Simulation summary

Calculations on a (103)-oriented TiTa<sub>2</sub>C<sub>3</sub> surface (Immm) with r²SCAN yield a vacuum work function of 3.55 eV.
Calculations on a (111)-oriented YV<sub>2</sub>Al<sub>20</sub> surface (Fd-3m) (outermost layer 3 Al, subsurface VAl<sub>3</sub>) with r²SCAN yield a vacuum work function of 4.35 eV.